Simulation summary

YRuZn₂ [Pnma, #62] | r2SCAN | reflectance at 450 nm 50 % | reflectance at 550 nm 52 % | reflectance at 633 nm 55 % | reflectance at 650 nm 56 %
Co₂FeGe [P4/mmm, #123] | r2SCAN | reflectance at 450 nm 52 % | reflectance at 550 nm 56 % | reflectance at 633 nm 58 % | reflectance at 650 nm 57 %
Sr2Au4InSi3 [P-4m2] | r2SCAN | reflectance at 450 nm 46 % | reflectance at 550 nm 52 % | reflectance at 633 nm 53 % | reflectance at 650 nm 53 %
CaMg2Zn2In2 [R-3m] | r2SCAN | reflectance at 450 nm 62 % | reflectance at 550 nm 60 % | reflectance at 633 nm 61 % | reflectance at 650 nm 61 %
AgSn4Te5 [I4/mmm] | r2SCAN+rVV10 | reflectance at 450 nm 68 % | reflectance at 550 nm 70 % | reflectance at 633 nm 68 % | reflectance at 650 nm 68 %
Y₂Rh₃IrSi₄ [P-4m2, #115] | r2SCAN | reflectance at 450 nm 40 % | reflectance at 550 nm 52 % | reflectance at 633 nm 55 % | reflectance at 650 nm 56 %
La₃Rh₂Pd₂Ge₄ [Immm, #71] | r2SCAN | reflectance at 450 nm 44 % | reflectance at 550 nm 40 % | reflectance at 633 nm 47 % | reflectance at 650 nm 50 %
LaY₃P₄ [Cmmm, #65] | r2SCAN | reflectance at 450 nm 34 % | reflectance at 550 nm 33 % | reflectance at 633 nm 35 % | reflectance at 650 nm 36 %
Y₂ThSi₄ [Immm, #71] | r2SCAN | reflectance at 450 nm 39 % | reflectance at 550 nm 51 % | reflectance at 633 nm 56 % | reflectance at 650 nm 57 %
SbAs₂P [Pm, #6] | r2SCAN+rVV10 | reflectance at 450 nm 53 % | reflectance at 550 nm 49 % | reflectance at 633 nm 50 % | reflectance at 650 nm 49 %
Nb3V2Si3 [P63/mcm] | r2SCAN | reflectance at 450 nm 50 % | reflectance at 550 nm 51 % | reflectance at 633 nm 56 % | reflectance at 650 nm 56 %
La₃Rh₃Ga₈ [Immm, #71] | r2SCAN | reflectance at 450 nm 52 % | reflectance at 550 nm 57 % | reflectance at 633 nm 57 % | reflectance at 650 nm 57 %
Al₃Te₄ [R-3m, #166] | r2SCAN+rVV10 | reflectance at 450 nm 39 % | reflectance at 550 nm 35 % | reflectance at 633 nm 28 % | reflectance at 650 nm 28 %
CmAuAl₄Ge₂ [R-3m, #166] | r2SCAN | reflectance at 450 nm 48 % | reflectance at 550 nm 49 % | reflectance at 633 nm 48 % | reflectance at 650 nm 48 %
Ni₈P [I4/mmm, #139] | r2SCAN | reflectance at 450 nm 63 % | reflectance at 550 nm 67 % | reflectance at 633 nm 68 % | reflectance at 650 nm 69 %
Ti₂Pd₃Au₂ [C2/m, #12] | r2SCAN | reflectance at 450 nm 51 % | reflectance at 550 nm 53 % | reflectance at 633 nm 53 % | reflectance at 650 nm 53 %